We ran DFT-r2SCAN on BaOHI in Pnma, #62 and found that its electron DOS mass is 0.37 m0, its hole DOS mass is 4.34 m0, its minimum interband spacing to the next-higher band over near-edge electron states is 0.07 eV, its m*e along the lightest axis is 0.31 m0, its m*e along the heaviest axis is 0.43 m0 and its energy separation between the CBM and the opposite-spin conduction band edge is 0.00 eV.